Computed values

| crystal | method | remark | Allen-Feldman thermal conductivity (100 K) [W/(m K)] | Allen-Feldman thermal conductivity (150 K) [W/(m K)] | Allen-Feldman thermal conductivity (200 K) [W/(m K)] | Allen-Feldman thermal conductivity (250 K) [W/(m K)] | Allen-Feldman thermal conductivity (400 K) [W/(m K)] | Allen-Feldman thermal conductivity (500 K) [W/(m K)] |
|---|---|---|---|---|---|---|---|---|
| amorphous Nb51Ta17Ti12Te20 oxide | r²SCAN+rVV10 | a learned potential made the glass; this method failed its lab check; its conductivities tend to be low | 0.363 | 0.496 | 0.590 | 0.658 | 0.772 | 0.809 |
| non-crystalline lanthanum aluminum oxynitride (La0.52Al0.48O0.93N0.38) | r²SCAN+rVV10 | a learned potential made the glass; this method failed its lab check; its conductivities tend to be low | 0.373 | 0.519 | 0.624 | 0.698 | 0.815 | 0.851 |